| Crystal | Space group | Method | Remark | Result |
|---|---|---|---|---|
| Br2I4InK2Sc | No. 2 | DFT-PBEsol | - | conventional cell volume (10 atoms) 389.7 Å³ |
| La2LuO6Sc | No. 187 | SevenNet-0 (machine-learned potential) | - | conventional cell volume 193.4 Å³; number of formula units Z 1 |
| Pd (palladium) | - | DFT-PBEsol | - | conventional cell volume (4 atoms) 58.17 Å³ |
| In2Mg | No. 15 | DFT (r2SCAN) | doubtful | conventional cell volume (Z = 4) 288.4 Å³ |